DFT results

compound	space group	system	method	remark	solution energy relative to the elemental solute [eV]
TiSi	Cmcm	dilute Ga solute	DFT-r2SCAN	it replaces Si; with a chemical potential of -0.54 eV for the replaced atom	-0.09
PtTe	R-3m	dilute P impurity	r2SCAN+rVV10	it replaces Te; with a chemical potential of -0.73 eV for the replaced atom	-0.43
rock-salt CNb	-	dilute Ga impurity	DFT-r2SCAN	it replaces Nb; with a chemical potential of -1.29 eV for the replaced atom	2.50
B4Y	P4/mbm	dilute Ba_Y center	DFT-r2SCAN	with a chemical potential of -3.23 eV for the replaced atom	-0.23
D023-Ga3Zr	-	dilute Se impurity	DFT-r2SCAN	it replaces Ga; with a chemical potential of -0.16 eV for the replaced atom	0.56
Ni2Si	Pnma	dilute B solute on Si's site	DFT-r2SCAN	with a chemical potential of -1.27 eV for the replaced atom	0.00
BIrPd	Fdd2	dilute Cu impurity	DFT-r2SCAN	it replaces Pd; with a chemical potential of -0.4 eV for the replaced atom	-0.28
GaRu5Sc2Si2	P4/mbm	dilute B_Si center	DFT-r2SCAN	with a chemical potential of -1.9 eV for the replaced atom	-1.19
Mn23C6	Fm-3m	dilute V solute on Mn's site	DFT-r2SCAN	with a chemical potential of -0.07 eV for the replaced atom	-0.63
Ta3Al2C	P4132	dilute Bi solute	DFT-r2SCAN	it replaces Al; with a chemical potential of -0.42 eV for the replaced atom	2.87
Fe2Si	P-3m1	dilute Te impurity	DFT-r2SCAN	it replaces Si; with a chemical potential of -0.39 eV for the replaced atom	3.12
Rh3ScSi7	R-3c	dilute B_Si center	DFT-r2SCAN	with a chemical potential of 0.0 eV for the replaced atom	1.08